Simulation summary

r-BN (space group R3m) by r2SCAN+rVV10 → CV,m at 50 K 1.4 J/(mol K), CV,m at 100 K 4.8 J/(mol K), CV,m at 200 K 12.2 J/(mol K), CV,m at 298 K 19.4 J/(mol K), CV,m at 600 K 35.0 J/(mol K), CV,m at 1000 K 43.2 J/(mol K); vs measured: heat capacity 20.71 J/(mol K) (r-BN, 300 K)
Ni3O4 (space group No. 65) by r2SCAN+U → CV,m at 50 K 9.1 J/(mol K), CV,m at 100 K 38.5 J/(mol K), CV,m at 200 K 94.5 J/(mol K), CV,m at 298 K 127.4 J/(mol K), CV,m at 600 K 160.3 J/(mol K), CV,m at 1000 K 169.4 J/(mol K)
IrNbS4 (space group No. 31) by r2SCAN+rVV10 → CV,m at 50 K 21.6 J/(mol K), CV,m at 100 K 60.6 J/(mol K), CV,m at 200 K 111.6 J/(mol K), CV,m at 298 K 130.2 J/(mol K), CV,m at 600 K 144.6 J/(mol K), CV,m at 1000 K 147.6 J/(mol K)
AsCaLaSe (space group No. 160) by r2SCAN+rVV10 → CV,m at 50 K 35.2 J/(mol K), CV,m at 100 K 72.0 J/(mol K), CV,m at 200 K 91.6 J/(mol K), CV,m at 298 K 96.0 J/(mol K), CV,m at 600 K 98.8 J/(mol K), CV,m at 1000 K 99.6 J/(mol K)